Cd on Ti's site in amorphous TiO2 (mean over sites, Fermi level at the valence band's top, against hcp Cd and ω-Ti) was studied in DFT-r2SCAN (remark: the same calculation in HSE06 failed its lab check; a learned potential made the glass), where its formation energy (charge 0) equals 7.91 eV, its formation energy (charge -1) equals 9.51 eV and its formation energy (charge -2) equals 10.11 eV.